GaSnO3 [No. 162] | a fit to the RPA's screening (on r2SCAN's bands) | screening parameter μ 1.29 Å⁻¹